MACE-MPA-0 (machine-learned potential) run on ordered Al₀.₅Ga₀.₅ in R3̄m finished: unit cell volume (hexagonal axes) = 103.9 Å³, number of atoms in the cell = 6